Computed values

* Ni$_{4}$Au$_{2}$Sn$_{7}$ (C2/m, monoclinic): DFT (r2SCAN) resistivity times mean free path along worst axis 33.3 ×10⁻¹⁶ Ω m²
* MgPb3Sn2Te6 (P3m1): DFT (PBEsol) lowest optical phonon at the zone centre (negative if imaginary) 29.09 cm⁻¹
* LiSbS2 (C2/c), electrons: HSE06 with spin–orbit coupling Seebeck coefficient at 300 K (doping 1e+18 per cm³) -534 μV/K, Seebeck coefficient at 300 K (doping 1e+19 per cm³) -338 μV/K, Seebeck coefficient at 300 K (doping 1e+20 per cm³) -157 μV/K, Seebeck coefficient at 300 K (doping 1e+21 per cm³) -39 μV/K
* V$_{2}$Rh$_{3}$Ir$_{3}$ (Amm2, orthorhombic): DFT (r2SCAN) elastic constant (C44) 187 GPa, elastic constant (C55) 137 GPa, elastic constant (C66) 138 GPa
* ordered In$_{0.5}$Ga$_{0.5}$BN$_{2}$ (P3m1, trigonal): DFT (PBEsol) (remark: without LO-TO splitting) highest zone-center phonon 1144 cm⁻¹
* FrSn$_{2}$Cl$_{5}$ (I4/mcm, tetragonal): r²SCAN+rVV10 energy above hull 0.0 meV/atom, density 4.27 g/cm³, formation energy with spin-orbit coupling -1.519 eV/atom
* La3ScS6 (R-3): r²SCAN+rVV10 hole mass (in the ab plane) 3.5 m_e, hole mass (along c) 3.0 m_e
* FePd$_{8}$ (I4/mmm, tetragonal), (1 0 0) facet, 8.2 Å slab: hybrid DFT (HSE06) density of states within about 0.2 eV of the Fermi level 0.389 states/eV per atom, spin polarisation near the Fermi level -43.64 %, largest spin moment on one atom 3.876 μB